MgRh6GeAs3 in P-6m2 was studied in DFT-r2SCAN, where its modulus of elasticity in shear equals 60.6 GPa, its E equals 165 GPa, its ν equals 0.36, its ρ equals 9.39 g cm⁻³, its bulk modulus (K) equals 191 GPa and its universal anisotropy factor AU equals 0.25.